Calculated properties

crystal, symmetry, method, result
orthorhombic LaCu5Ga2, "Immm, No. 71", r2SCAN, partial DOS of La 5d states at E_F per eV and La atom 0.72; partial DOS of La 4f states at E_F per eV and La atom 0.096; partial DOS of Cu 3d states at E_F per eV and Cu atom 0.12; partial DOS of Ga 4s states at E_F per eV and Ga atom 0.054; partial DOS of Ga 4p states at E_F per eV and Ga atom 0.62
VNi5Al4, P4/mmm, r2SCAN, partial DOS of V 3d states at E_F per eV and V atom 1.14; partial DOS of Ni 3d states at E_F per eV and Ni atom 0.53; partial DOS of Al 3p states at E_F per eV and Al atom 0.23